DFT results

Mg3Se2S (Cc, monoclinic) by r2SCAN+rVV10 → hole effective mass at 4° from the c* axis 0.83 mₑ, hole effective mass m_h* at 4° from [100] 2.2 mₑ, b-axis hole effective mass 3.3 mₑ
zinc-blende GaBi (F-43m), (110) surface by RPBE (remark: relaxed again to a volume 10% larger than its try's) → DFT-RPBE CO adsorption energy -0.10 eV, DFT-RPBE COOH adsorption energy 0.30 eV, DFT-RPBE adsorption energy of CO relative to that of COOH -0.40 eV
VWMoCr (F-43m, cubic) by r²SCAN → reflectance at a wavelength of 450 nm 57 %, reflectance at a wavelength of 550 nm 58 %, reflectance at a wavelength of 633 nm 61 %, reflectance at a wavelength of 650 nm 61 %
β-tellurium(IV) oxide (Pbca, orthorhombic), at 600 K by r2SCAN+rVV10 → phonon thermal conductivity (κ_ph) 2.1 W m⁻¹ K⁻¹, lattice thermal conductivity without isotope scattering 2.1 W m⁻¹ K⁻¹, lattice thermal conductivity at a grain size of 100 nm 1.9 W m⁻¹ K⁻¹, lattice thermal diffusivity 0.84 mm²/s, constant-volume heat capacity 2.54 MJ/(m³ K), heat-capacity-weighted mean anharmonic linewidth relative to frequency (%) 5.3
ordered Hf0.875Zr0.125O2 (P-1, triclinic), Fe at the Hf position (FeHf), site 2i at 0.33 0.59 0.47 by r2SCAN with HSE06 band edges (remark: further charges may be stable) → (0/+) defect level below the bottom of the conduction band 4.56 eV, (-/0) defect level below the bottom of the conduction band 4.44 eV, (2-/-) defect level above the top of the valence band 3.65 eV, (2-/-) defect level below the bottom of the conduction band 1.94 eV
CaAu2Sn2 (I4/mmm) by PET-OMat-S (machine-learned potential) → mean atomic volume 25.6 Å^3/atom
C18H33N3O5 (P1) by r2SCAN+rVV10 → effective mass m_n* for electrons 11° away from the a axis 3.1 mₑ, m_e* at 12° from b 20 mₑ, out-of-plane (⊥ ab) electron effective mass m* 42 mₑ
NaBi2PaS6 (R3) by r2SCAN+rVV10 → electron density-of-states effective mass 19 mₑ, effective DOS N_c (T = 300 K) 2.1e+21 cm^-3, CB1–CB2 separation 0.07 eV, hole eff. mass 0.81 mₑ, hole density-of-states effective mass 0.79 mₑ, effective density of states in the valence band at 300 K 1.8e+19 cm^-3
Ba4InO2 (Ima2, orthorhombic) by HSE06 → largest sphere-integrated In moment magnitude 0.21 Bohr magnetons
MgTlO6I (P312), (11-20) surface, 7.8 Å film by r²SCAN → γ_surf 1.33 J/m2
SrMgRh2Ge2 (P-3m1, trigonal), on the lattice of CaMgRh2Ge2 by HSE06 → density of states N(E) averaged over approximately E_F ± 0.2 eV 0.466 states/eV per atom
PdAu3Cu4Sn4 (I4mm) by LDA (remark: doubtful: it includes the strain energy of another functional's geometry) → energy of mixing ΔE_mix (reference states: PdCuSn and AuCuSn, both in space group P4/nmm) 0.811 meV atom⁻¹
Na2BaSnCl6 (R3, rhombohedral) by B3LYP+SOC → mean atomic volume 31.2 Å^3/atom
Cr4Mn2Zn3N3 (C2/c) by r²SCAN → calculated E_g 0.00 eV
cubic CaF2 (110)/rhombohedral CaCN2 (01-12) by r2SCAN+rVV10 → work of separation 1.15 J/m2, d_min (film–substrate) 2.42 Å, interfacial dipole shift -1.31 eV
C14H13N5O5 (P-1, triclinic), Cl at the O position (ClO), site 2i at 0.38 0.73 0.93, in equilibrium with the phases into which the crystal would decompose by r2SCAN+rVV10 with HSE06 band edges → formation energy for E_F in the middle of the band gap 1.10 eV
CsK3Sb2O5 (Cm) by r²SCAN → minimum antimony–oxygen bond distance d_min 1.91 Å, minimum potassium–oxygen bond distance d_min 2.62 Å, minimum cesium–oxygen bond distance d_min 3.02 Å
Ta4Nb3 (I4/mmm, tetragonal) by MS-PBEl → density of states N(E) averaged over approximately E_F ± 0.2 eV 1.378 states/eV per atom
ordered Ga0.75Al0.25N (P-43m, cubic) by r²SCAN → square root of the per-axis mean-square displacement (MSD) of Ga at 298 K 0.057 Å, square root of the per-axis mean-square displacement (MSD) of Al at 298 K 0.057 Å, square root of the per-axis mean-square displacement (MSD) of N at 298 K 0.061 Å
MgPt2Zn (Cmmm) by r²SCAN → minimum magnesium–platinum bond distance d_min 2.69 Å, minimum platinum–zinc bond distance d_min 2.69 Å
MgRhSi3 (Imm2, orthorhombic) by r²SCAN → average imaginary part of the interband relative permittivity (800–2500 nm) 38
KTaB2O6 (Pmn21), electrons by HSE06 + SOC → thermoelectric power at 600 K and a carrier density of 1e+18 cm⁻³ -644 μV/K, thermoelectric power at 600 K and a carrier density of 1e+19 cm⁻³ -446 μV/K, thermoelectric power at 600 K and a carrier density of 1e+20 cm⁻³ -256 μV/K, thermoelectric power at 600 K and a carrier density of 1e+21 cm⁻³ -101 μV/K
HfZrMnSi2 (C2/m, monoclinic) by r²SCAN → mean atomic volume 16.5 Å^3/atom
Ni4SnSe8 (F-43m, cubic) by r²SCAN → calculated E_g 0.00 eV